[PBEsol] SrCaMg2Zn2Ge4 (C222): conventional cell volume = 415.5 Å³, number of formula units Z = 2
[PET-OMAD-S (machine-learned potential)] wurtzite ZnO (P63mc): unit-cell volume (Z = 2) = 47.23 Å³, volume per atom = 11.81 Å³
[PBEsol] Co3CuAl4 (P2/m): volume of the conventional unit cell = 95.49 Å³, number of atoms in the cell = 8
[r2SCAN] LiZrCoSi (P-43m): volume of the unit cell = 215.2 Å³, number of atoms in the cell = 16
[LDA] SbSO3F (P21/m): volume of the unit cell = 185.1 Å³, number of atoms in the cell = 12
[PET-MAD-S 1.6 (machine-learned potential)] CsLiNb2Se6 (R32): conventional cell volume (hexagonal axes) = 762.2 Å³, number of formula units Z = 3
[r2SCAN+rVV10] Ca2(O2)Br3 (C2/m): cell volume = 327.7 Å³, number of atoms in the cell = 14
[r2SCAN+D3(BJ)] ZrCl4 (zirconium chloride) (P2/c): cell volume = 272.7 Å³, number of atoms in the cell = 10
[r2SCAN] Ti7N8 (Fmm2): cell volume V = 2390 Å³, number of formula units Z = 16, volume per atom = 9.960 Å³
[PBE+D3(BJ)] ordered InTe0.5Se0.5 (Cm): unit cell volume (32 atoms) = 906.0 Å³
[r2SCAN+SOC] Pd4Ge (P2/m): cell volume (5 atoms) = 79.00 Å³, volume per atom = 15.80 Å³
[r2SCAN] CaSiF6 (Fm-3m): unit cell volume = 486.7 Å³, number of formula units Z = 4
[r2SCAN] Co2Ge3 (C2/c): conventional cell volume = 293.0 Å³, number of formula units Z = 4
[r2SCAN] PbSn (R-3m): unit-cell volume (hexagonal axes) = 929.1 Å³, number of atoms in the cell = 24
[PET-OMAD-S (machine-learned potential)] MgTiIrZn (F-43m): unit cell volume (Z = 4) = 237.5 Å³, volume per atom = 14.84 Å³
[r2SCAN] MgAgAs-type ScAuSn: unit cell volume = 270.0 Å³, number of atoms in the cell = 12, volume per atom = 22.50 Å³